{"formula": "TiNaCs₂F₆", "sg": "C2/m, no. 12", "xc": "r²SCAN+U", "unit cell volume [Å³]": 700.8, "number of atoms in the cell": 40, "volume per atom [Å³]": 17.52}
{"formula": "NiLaNH", "sg": "P4₂/mmc, no. 131", "xc": "r²SCAN", "unit cell volume [Å³]": 100.9, "number of formula units Z": 2}
{"formula": "ordered WFe₃Si₀.₅Ge₁.₅", "sg": "I4mm, no. 107", "xc": "PBEsol", "unit cell volume (24 atoms) [Å³]": 280.5}
{"formula": "AlLaSiS₅", "sg": "Fmmm, no. 69", "xc": "r²SCAN+rVV10", "unit cell volume (64 atoms) [Å³]": 1811, "volume per atom [Å³]": 28.30}
{"formula": "Li6UO6", "sg": "R-3m", "xc": "r²SCAN", "unit cell volume (hexagonal axes, Z = 3) [Å³]": 445.8}
{"formula": "LaPt", "sg": "Cmcm", "xc": "PBE", "unit cell volume (Z = 4) [Å³]": 205.3, "volume per atom [Å³]": 25.67}
{"formula": "FeCoSe₃", "sg": "Pca2₁, no. 29", "xc": "r²SCAN+rVV10", "unit cell volume (80 atoms) [Å³]": 1515, "volume per atom [Å³]": 18.94}
{"formula": "Li2IrTeSe5", "sg": "P21/c", "xc": "r²SCAN+rVV10", "unit cell volume [Å³]": 755.3, "number of atoms in the cell": 36}
{"formula": "cubic ZrMgF₆", "xc": "RPBE", "unit cell volume (32 atoms) [Å³]": 548.7}
{"formula": "HgYCsSe₃", "sg": "Cmcm, no. 63", "xc": "rVV10", "unit cell volume [Å³]": 764.4, "number of atoms in the cell": 24}
{"formula": "IrPdSi2", "sg": "Pmm2", "xc": "PBE", "unit cell volume (4 atoms) [Å³]": 56.28}
{"formula": "GaInPAs", "sg": "P3m1, no. 156", "xc": "LDA", "unit cell volume [Å³]": 94.17, "number of formula units Z": 1}
{"formula": "ordered Ba₀.₈Sr₀.₂O", "sg": "I4/m, no. 87", "xc": "HSE06", "unit cell volume [Å³]": 407.2, "number of atoms in the cell": 20}
{"formula": "PdKCsSi₂", "sg": "P6̄m2, no. 187", "xc": "MACE-MPA-0 (machine-learned potential)", "unit cell volume (Z = 1) [Å³]": 202.4}
{"formula": "Ga₅ZnY", "sg": "P4/mmm, no. 123", "xc": "HSE06", "unit cell volume [Å³]": 134.3, "number of formula units Z": 1}
{"formula": "Cd2PtPuO6", "sg": "C2/m", "xc": "r²SCAN", "unit cell volume (20 atoms) [Å³]": 273.8, "volume per atom [Å³]": 13.69}
{"formula": "SnRhTe", "sg": "P2₁/c, no. 14", "xc": "r²SCAN", "unit cell volume [Å³]": 271.6, "number of atoms in the cell": 12}
{"formula": "ordered Hf₀.₅Zr₀.₅O₂", "sg": "Pmmn, no. 59", "xc": "r²SCAN", "unit cell volume [Å³]": 133.4, "number of atoms in the cell": 12}
{"formula": "MoTa₅", "sg": "Cmmm, no. 65", "xc": "r²SCAN+SOC", "unit cell volume (Z = 2) [Å³]": 211.1}
{"formula": "AgAlO2", "sg": "Pna21", "xc": "LDA", "unit cell volume (Z = 4) [Å³]": 192.8}
{"formula": "In₉LaCa₂", "sg": "P4/mmm, no. 123", "xc": "MACE-MPA-0 (machine-learned potential)", "unit cell volume [Å³]": 321.7, "number of formula units Z": 1}
{"formula": "Li2TlMgSbSe4", "sg": "Cm", "xc": "r²SCAN+rVV10", "unit cell volume [Å³]": 433.3, "number of formula units Z": 2, "volume per atom [Å³]": 24.07}
{"formula": "Kr", "sg": "Fm3̄m, no. 225", "xc": "MACE-MPA-0+D3(BJ) (machine-learned potential)", "unit cell volume [Å³]": 195.6, "number of atoms in the cell": 4}
{"formula": "fluorite-type CoSi2", "sg": "Fm-3m", "xc": "r²SCAN", "unit cell volume [Å³]": 150.0, "number of atoms in the cell": 12}